Computed values

tetragonal CdBeS2 in I-42d was studied in r2SCAN, where its C11 equals 117 GPa, its C12 equals 62.1 GPa, its C13 equals 61.2 GPa, its C33 equals 91.4 GPa, its C44 equals 47.3 GPa and its C66 equals 46.1 GPa.

Sc2IrPd in Fm-3m was studied in r2SCAN, where its C11 equals 196 GPa, its C12 equals 126 GPa and its C44 equals 61.2 GPa.

orthorhombic Ca2IrZn in Amm2 was studied in r2SCAN, where its C11 equals 90.7 GPa, its C12 equals 28.2 GPa, its C13 equals 40.9 GPa, its C22 equals 74.7 GPa, its C23 equals 34.3 GPa and its C33 equals 84.5 GPa.

Within r2SCAN, monoclinic Ba2Pd6GaSn in C2/m is found to have a C11 of 106 GPa, a C12 of 59.9 GPa, a C13 of 58.6 GPa, a C22 of 106 GPa, a C23 of 56.9 GPa and a C33 of 115 GPa.

monoclinic Na2Nb4O11 in Cc was studied in r2SCAN, where its C44 equals 79.4 GPa, its C55 equals 56.0 GPa, its C66 equals 23.9 GPa, its C15 equals -13.7 GPa, its C25 equals -10.0 GPa and its C35 equals -17.9 GPa.

CaZn2Al4 in Cmmm was studied in r2SCAN, where its C44 equals 39.6 GPa, its C55 equals 40.5 GPa and its C66 equals 34.6 GPa.

Within r2SCAN, orthorhombic Ba5Mg2Zn in Pbam is found to have a C11 of 22.8 GPa, a C12 of 6.6 GPa, a C13 of 7.7 GPa, a C22 of 27.3 GPa, a C23 of 8.5 GPa and a C33 of 28.2 GPa.

Within r2SCAN, orthorhombic CoPd2 in Immm is found to have a C11 of 316 GPa, a C12 of 126 GPa, a C13 of 88.2 GPa, a C22 of 232 GPa, a C23 of 168 GPa and a C33 of 256 GPa.

Within r2SCAN, orthorhombic YbAl2S4 in Cccm is found to have a C11 of 150 GPa, a C12 of 22.9 GPa, a C13 of 24.0 GPa, a C22 of 72.2 GPa, a C23 of 20.4 GPa and a C33 of 78.2 GPa.

Within r2SCAN+rVV10, C12H16F4O4 in P-1 is found to have a C44 of 11.2 GPa, a C55 of 9.2 GPa, a C66 of 6.8 GPa, a C14 of -0.9 GPa, a C15 of -1.3 GPa and a C16 of -0.8 GPa.

tetragonal YbAl2Cl8 in I4_1/acd was studied in r2SCAN+rVV10, where its C11 equals 20.9 GPa, its C12 equals 16.3 GPa, its C13 equals 11.9 GPa, its C33 equals 22.0 GPa, its C44 equals 3.1 GPa and its C66 equals 1.3 GPa.

monoclinic CoSn(PO4)2 in P2_1/m was studied in r2SCAN+U, where its C46 equals 4.7 GPa.